| formula | symmetry | functional | result |
|---|---|---|---|
| TiZr2C2 | Immm | DFT-PBEsol | volume of the unit cell (Z = 2) 140.4 Å³ |
| KNO2 | Cm | DFT-HSE06 | volume of the conventional unit cell (Z = 2) 152.2 Å³ |
| TmFe2In | Fm-3m | PET-OMat-S (machine-learned potential) | volume of the conventional unit cell 275.4 Å³; number of atoms in the cell 16 |
| La3Pd4Al7 | C2/m | DFT-r2SCAN | cell volume 555.2 Å³; number of formula units Z 2 |
| ZnNiFeGaO5 | P3m1 | DFT-HSE06 | unit cell volume 95.31 Å³; number of atoms in the cell 9 |
| InAlGa2As2Sb2 | Pm | DFT (LDA) | unit cell volume 210.7 Å³; number of formula units Z 1; volume per atom 26.34 Å³ |
| Sr3UO6 | P21/c | DFT-r2SCAN | unit cell volume (20 atoms) 323.2 Å³; volume per atom 16.16 Å³ |
| SrUTi2O6 | C2 | DFT-r2SCAN | cell volume V 239.0 Å³; number of formula units Z 2 |